Simulation summary

| Formula | Space group | Functional | E_f [eV per atom] | measured |
|---|---|---|---|---|
| LaS2 | Pnma | DFT-r2SCAN | -2.1 | LaS2 (phase not stated): formation enthalpy -145 kcal/mol (298 K) |